[AM05] rhombohedral CdGaSbSe (space group R3m, #160) (remark: doubtful: it includes the strain energy of another functional's geometry): energy of formation = -0.4 eV/atom
[r2SCAN with HSE06 band edges] RuSb on a SiO2 substrate (remark: a learned potential made the glass; doubtful): hole barrier = 4.78 eV
[r2SCAN+rVV10] rhombohedral La2FeCo (space group R3m, #160): log moment slope with log volume = 0.96, hydrostatic bulk modulus = 32.3 GPa
[GGA-PBEsol] tetragonal InScB2N4 (space group I-42m, #121): lowest optical phonon at the zone centre (negative if imaginary) = 210.3 cm⁻¹, mean electronic relative permittivity = 7.933, long-wavelength refractive index (mean over directions) = 2.817, birefringence (extraordinary less ordinary index) = 0.443
[r²SCAN] triclinic Sc3MoN4 (space group P-1, #2), temperature: 300, grain: 20: share of the heat-carrying phonons' scattering that is by four-phonon collisions at 300 K by the Boltzmann equation in r2SCAN = 2.0 %, free path beyond which half of the heat is carried at 300 K by the Boltzmann equation in r2SCAN = 135.2 nm
[r²SCAN] monoclinic Ni5Sn3 (space group C2/c, #15), 119Sn Mössbauer spectrum: mean isomer shift against CaSnO3 or SnO2 = 1.54 mm/s
[r²SCAN] MgZn2Se3 (space group Pmn21): theoretical smallest direct gap = 2.206 eV
[r2SCAN+U] SrCoO2F (space group P21/m): density = 4.54 g/cm³, energy above competing phases = 72 meV/atom
[GGA-PBEsol] β-Cu2HgI4 (space group I-42m), +1.5% uniaxial strain along [001]: lowest optical phonon at the zone centre (negative if imaginary) = 38.40 cm⁻¹
[r²SCAN] tetragonal ScTaFeRu (space group P4mm, #99): absorption of a small sphere in water (400 to 700 nm) = 9.0 μm²/μm³, absorption of a small sphere in water (700 to 1350 nm) = 4.1 μm²/μm³
[HSE] monoclinic BaSc(AsO4)2 (space group C2/m, #12): sizes of the largest moments within atomic spheres (O) = 0.41 μB
[PET-MAD-S 1.6 (machine-learned potential)] cubic PtPb2 (space group Fm-3m, #225), lattice fixed to that of PtIn2: lowest optical phonon at the zone centre (negative if imaginary) = 133.9 cm⁻¹
[rVV10] orthorhombic KZnCl3 (space group Cmc2_1, #36) (remark: doubtful): hole mass (harmonic mean over directions) = 1.933 m_e
[r²SCAN] Nd(SO4)(OH) (space group P21/c): field gradient Vzz (H) = 4.07 ×10²¹ V/m², field gradient's asymmetry (H) = 0.02, quadrupole coupling size (H) = 0.282 MHz, highest NQR line (H) = 0.213 MHz, field gradient Vzz (S) = 1.65 ×10²¹ V/m², field gradient's asymmetry (S) = 0.51
[r2SCAN with HSE06 band edges] cubic hafnium pyrovanadate (space group Pa-3, #205), Mo atom occupying a vanadium lattice site (remark: further charges may be stable): zero phonon line (hole capture at charge 0) = 3.41 eV, relaxation energy (hole capture at charge 0) = 0.88 eV, mean phonon energy (hole capture at charge 0) = 102 meV, lower bound on the Huang Rhys factor (hole capture at charge 0) = 8.7, classical barrier to nonradiative capture (hole capture at charge 0) = 1.81 eV, emission peak if radiative (hole capture at charge 0) = 2.53 eV
[r²SCAN] tetragonal YNbGa (space group P4/nmm, #129): nearest neighbours (Nb–Ga) = 2.83 Å, nearest neighbours (Y–Ga) = 2.96 Å
[r²SCAN] tetragonal BaPtAgSn2 (space group P4/nmm, #129): mean Bader basin volume (Ba) = 26.5 Å³, mean Bader basin volume (Pt) = 28.0 Å³, mean Bader basin volume (Ag) = 23.9 Å³, mean Bader basin volume (Sn) = 24.2 Å³
[r²SCAN] hexagonal BaCa2Y6O12 (space group P-6, #174): rms displacement at 298 K (Ba, c) = 0.095 Å, rms displacement at 298 K (Ba, perpendicular to c) = 0.098 Å, rms displacement at 298 K (Ca, c) = 0.091 Å, rms displacement at 298 K (Ca, perpendicular to c) = 0.089 Å, rms displacement at 298 K (Y, c) = 0.061 Å, rms displacement at 298 K (Y, perpendicular to c) = 0.069 Å
[HSE] triclinic BaCoP2O7 (space group P-1, #2), (001) facet, top layer BaO, then PO2, from the bulk band edges: surface ionization energy = 6.3 eV
[LDA] cubic HgAl2 (space group Fm-3m, #225): energy of formation = 0.0 eV/atom
[GFN1-xTB (tight binding)] tetragonal B2NP (space group P-4m2, #115): lowest optical phonon at the zone centre (negative if imaginary) = 232.3 cm⁻¹
[r²SCAN] tetragonal VCoRh2 (space group P4/mmm, #123): log moment slope with log volume = 2.10, hydrostatic bulk modulus = 222 GPa
[r²SCAN] tetragonal SrIr2GaGe (space group P4/nmm, #129) (remark: metallic, and in good metals electrons carry most of the heat): bulk over shear modulus = 2.50, longitudinal sound speed = 4.37 km/s, transverse sound speed = 2.23 km/s, mean sound speed = 2.50 km/s, Debye temperature = 280 K, minimum lattice thermal conductivity = 0.70 W/(m K)
[vdW-DF3-opt1] trigonal Ba2H3Br (space group P-3m1, #164): theoretical smallest direct gap = 2.384 eV